Simulation summary

At the HSE level, Ag8Pb (I4/mmm) shows a cell volume (18 atoms) of 339.3 Å³. At the PET-OMAD-S (machine-learned potential) level, Ag₂Se (Pnma, No. 62) shows a cell volume (12 atoms) of 233.3 Å³. According to r²SCAN, Ti₅AlSb₃ (P6₃/mcm, No. 193) has a cell volume of 322.2 Å³ and a number of formula units Z of 2. According to r²SCAN, Fe₄Co₃Ir (Im3̄m, No. 229) has a cell volume (16 atoms) of 194.4 Å³. According to HSE, Co₃NiRu₄ (Im3̄m, No. 229) (remark: doubtful) has a cell volume (16 atoms) of 211.6 Å³. At the HSE level, V3W2 (R-3m) shows a cell volume (hexagonal axes) of 211.6 Å³, a number of formula units Z of 3 and a volume per atom of 14.10 Å³. According to r²SCAN, Ni₃Cu₃Sn₂ (Pmm2, No. 25) has a cell volume (Z = 1) of 105.7 Å³. At the PET-MAD-S 1.6 (machine-learned potential) level, TaReMoP₃ (Cm, No. 8) shows a cell volume of 175.9 Å³ and a number of formula units Z of 2. At the r2SCANh level, GaAlO₃ (Pna2₁, No. 33) shows a cell volume (40 atoms) of 377.6 Å³. According to GGA-PBE, Sc₂Pt (Pnma, No. 62) has a cell volume (12 atoms) of 247.0 Å³. According to PET-OMat-S (machine-learned potential), GaCN2 (P63/mmc) has a cell volume (Z = 2) of 94.86 Å³. At the r2SCAN+rVV10 level, SnPtO₄ (I4₁md, No. 109) shows a cell volume of 273.6 Å³, a number of atoms in the cell of 24 and a volume per atom of 11.40 Å³.